Task: estimate the r2SCAN + SOC result for Fe3SnGe2 (space group P6/mmm).
Answer: orbital magnetic moment of tin with spins along c 0.001 Bohr magnetons

Q: What does DFT (r2SCAN) give for Sc4NiSi8 (space group Pmm2)?
A: The compression modulus is 99 GPa.

Task: estimate the DFT (r2SCAN) result for MnAu6Zn8 (space group R-3).
Answer: DOS at E_F with SOC 0.32 per eV per atom

Task: estimate the r2SCAN+rVV10 result for C4H9Br3FMnN (space group P21).
Answer: unsigned quadrupole coupling constant (QCC) of Mn 6.94 MHz, maximum manganese nuclear quadrupole resonance (NQR) frequency 1.93 MHz, EFG tensor eigenvalue V_zz for F 28.2 ×10²¹ V/m² and quadrupole asymmetry parameter for fluorine 0.00

Q: What does DFT (r2SCAN) give for CaFe5Si3 (space group Cmcm)?
A: The EFG tensor eigenvalue V_zz for Ca is 0.65 ×10²¹ V/m², the quadrupole asymmetry parameter for calcium is 0.03, the unsigned quadrupole coupling constant (QCC) of Ca is 0.640 MHz and the maximum calcium nuclear quadrupole resonance (NQR) frequency is 0.137 MHz.

Task: estimate the DFT (PBEsol) result for Au3Ag2In (space group P-6m2) (remark: without LO-TO splitting).
Answer: highest optical phonon frequency at Γ 168 1/cm

Q: What does DFT (r2SCAN) give for ZrMoN (space group P4/nmm)?
A: The density is 8.27 g/cm^3, the energy above the convex hull of competing phases is 27 meV/atom, the crystal binding energy relative to isolated atoms is 6.65 eV atom⁻¹ and the DOS at E_F is 0.39 per eV per atom.

Task: estimate the DFT (r2SCAN) result for the (211) face of YPd2O4 (space group I41/a) (2 O termination above YO).
Answer: workfunction 5.32 eV

Task: estimate the DFT (r2SCAN) result for BaLaPd2Sn4 (space group Amm2).
Answer: bare plasma frequency ω_pl 4.28 eV, square root of the mean-square Fermi velocity 6.87 ×10⁵ m/s, ρ_0λ product 18.9 ×10⁻¹⁶ Ω m², minimum unscreened plasma frequency 2.94 eV, ω_p,max 5.04 eV and product of resistivity and electron mean free path along the most favourable axis 13.4 ×10⁻¹⁶ Ω m²

Q: What does DFT (r2SCAN) give for CuInAl4S8 (space group R3m)?
A: The high-frequency dielectric constant is 6.36, the ionic dielectric constant is 5.08, the refractive index n is 2.52, the birefringence magnitude is 0.021, the reflectance in the transparent region below the gap is 0.187 and the electronic polarizability is 39.6 Å³ per formula unit.

As measured, KVO3 (Pbcm) has a refractive index of 1.72 (at 589 nm, least principal value) and a size of the birefringence of 0.142.
Task: estimate the r2SCAN shifted to the HSE06 gap result for KVO3 (space group Pbcm).
Answer: long-wavelength refractive index 1.87, high-frequency dielectric constant 3.48, 589 nm refractive index 1.91, long-wavelength birefringence 0.158, birefringence Δn at 589 nm 0.167 and Abbe number V_d 25

In experiments on bulk ZnSe (F-43m), the band gap is 2.58 eV (298 K).
Task: estimate the rev-vdW-DF2 result for the (101) surface of ZnSe (space group P42/mnm) (10.4 Å film).
Answer: calculated direct band gap 1.803 eV

Q: What does DFT (r2SCAN) give for Sr2Ag2In (space group C2/m)?
A: The volume-normalized absorption cross section of a small nanosphere in water (400–700 nm) is 32 μm²/μm³ and the volume-normalized absorption cross section of a small nanosphere in water (700–1350 nm) is 5.9 μm²/μm³.

Q: What does r2SCAN+U give for Ba2Cu3AmO6 (space group P4/mmm)?
A: The average Bader charge of Ba is 1.54 e, the average Bader charge of Cu is 0.84 e, the average Bader charge of Am is 2.10 e and the average Bader charge of O is -1.28 e.

Task: estimate the r2SCAN+rVV10 result for BaSnTe2 (space group P21/c).
Answer: mean atomic volume 37.3 Å³ per atom

Q: What does DFT (r2SCAN) give for BaSb2O6 (space group P-31m) (at 600 K)?
A: The lattice thermal conductivity κ_L in the a direction is 5.1 W/m-K, the b-axis lattice thermal conductivity is 5.1 W/m-K and the phonon thermal conductivity parallel to c is 2.0 W/m-K.